formula; symmetry; functional; result
SiZr5; Cmmm; DFT (r2SCAN); "elastic constant (C11) 128 GPa; elastic constant (C12) 85.3 GPa; elastic constant (C13) 101 GPa; elastic constant (C22) 122 GPa; elastic constant (C23) 85.6 GPa; elastic constant (C33) 133 GPa"
Pd3Pt2Ta2; C2/m; DFT (r2SCAN); elastic constant (C46) 4.9 GPa
KPbO2; P-1; DFT (r2SCAN); "elastic constant (C45) 0.0 GPa; elastic constant (C46) -2.6 GPa; elastic constant (C56) 1.6 GPa"
AsNi2Zr; P6_3/mmc; DFT (r2SCAN); "elastic constant (C11) 281 GPa; elastic constant (C12) 163 GPa; elastic constant (C13) 108 GPa; elastic constant (C33) 265 GPa; elastic constant (C44) 77.6 GPa"